Simulation summary

Q: What does r2SCAN give for the Co-Ir-In compound CoIrIn6 (space group Cmmm)?
A: The unit-cell volume (Z = 4) is 688.3 Å³ and the volume per atom is 21.51 Å³.

Task: estimate the Stillinger-Weber (force field) result for 6H-ZnS.
Answer: unit-cell volume 237.0 Å³ and number of atoms in the cell 12

Task: estimate the MACE-MPA-0 (machine-learned potential) result for HfSnS4 (hafnium tin sulfide) (space group Cmmm).
Answer: unit-cell volume (Z = 2) 275.8 Å³

Task: estimate the r²SCAN+D3(BJ)-ATM result for ordered AlP0.4As0.4Sb0.2 (space group R3m).
Answer: unit-cell volume (hexagonal axes, 30 atoms) 685.9 Å³

Q: What does HISS give for Ba4Pt (space group Pm-3m)?
A: The unit-cell volume is 265.9 Å³ and the number of formula units Z is 1.

Task: estimate the PBEsol result for In2GaN2As (space group Imm2).
Answer: unit-cell volume (Z = 2) 208.0 Å³

Task: estimate the r2SCAN result for WMo3O8 (tungsten molybdenum oxide) (space group P1).
Answer: unit-cell volume 131.2 Å³, number of formula units Z 1 and volume per atom 10.93 Å³

Q: What does r²SCAN+U give for Zn2Ni3AlO8 (space group P-1)?
A: The unit-cell volume (Z = 1) is 136.1 Å³.